First-principles data

* ScZn3 (Cmcm): DFT-r2SCAN interband ε2 (3 eV) 10, interband ε2 (5 eV) 11
* Bi6CaLa (P4/mmm): r²SCAN+rVV10 plasma frequency 6.06 eV, rms Fermi velocity 9.17 ×10⁵ m/s, resistivity times mean free path 13.3 ×10⁻¹⁶ Ω m², lowest plasma frequency 6.05 eV, highest plasma frequency 6.06 eV, resistivity times mean free path along best axis 13.2 ×10⁻¹⁶ Ω m²